Simulation summary

Formula  Symmetry  System  Functional  Result
Ni2InSn3  P4_2/mcm, #132  -  r2SCAN+rVV10  D(E) averaged from about 0.4 eV below to about 0.4 eV above E_F 0.331 states/eV per atom
SrMgSn  Pnma  -  r²SCAN  Sr root mean square displacement (1D RMSD) at 0 K 0.046 Å; Mg root mean square displacement (1D RMSD) at 0 K 0.063 Å; Sn root mean square displacement (1D RMSD) at 0 K 0.040 Å
zircon-type GdVO4  -  under biaxial strain of -1.5% in the (100) plane  PET-OMat-S (machine-learned potential)  strain energy E_s 6.017 meV/atom; average in-plane stress (σ_xx + σ_yy)/2 (tensile > 0) -4.662 GPa
Eu3S4  I-43d, #220  -  r²SCAN  heat of formation -2.19 eV atom⁻¹
Y2Ni6AlTl3  C2/m, #12  under biaxial strain of +3% in the (100) plane  GGA-PBEsol  D(E) averaged from about 0.4 eV below to about 0.4 eV above E_F 0.854 states/eV per atom; strain energy E_s 9.935 meV/atom; average in-plane stress (σ_xx + σ_yy)/2 (tensile > 0) 2.949 GPa
LaGaOSe2  Pca2_1, #29  -  r²SCAN  percent a-axis strain at 1% volumetric strain 0.32; percentage b-axis strain at 1% volumetric strain 0.42; Δc/c_0 in percent at a ΔV/V_0 of 1% 0.27
LiPrO2  P2_1/c, #14  Mg-for-Pr substitution  r2SCAN with HSE06 band edges  full width at half maximum of the emission band at 300 K for electron capture at charge 0 0.71 eV
R3m InGaZnO4(11-20) on P42/mnm MgF2(110)  -  -  r2SCAN+rVV10  work of separation W_sep 0.581 J/m²; closest atomic contact across the interface 1.98 Å; interface dipole potential step ΔV -0.920 eV